{"compound": "CuPt-ordered Ga2PAs", "method": "PET-OMAD-S (machine-learned potential)", "volume of the unit cell (hexagonal axes) [Å³]": 256.5, "number of formula units Z": 3, "volume per atom [Å³]": 21.37}
{"compound": "lithium hexafluorotitanate (Li2TiF6)", "space_group": "Fm-3m", "method": "PET-MAD-S 1.6 (machine-learned potential)", "unit cell volume [Å³]": 437.3, "number of formula units Z": 4}
{"compound": "ordered BeAg2Si0.5Ge0.5Te4", "space_group": "Amm2", "method": "PET-OMat-S (machine-learned potential)", "volume of the conventional unit cell [Å³]": 934.8, "number of atoms in the cell": 32}
{"compound": "Ga2Na2STe3", "space_group": "P3m1", "method": "rVV10", "conventional cell volume [Å³]": 257.2, "number of formula units Z": 1}